DFT results

formula  symmetry  functional  result
NaNbO2  R-3m  DFT (PBE)  cell volume V (hexagonal axes) 134.0 Å³; number of atoms in the cell 12
LuCu<sub>6</sub>N<sub>8</sub>  Fm-3m, No. 225  HSE06 hybrid DFT  volume of the conventional unit cell 762.6 Å³; number of formula units Z 4; volume per atom 12.71 Å³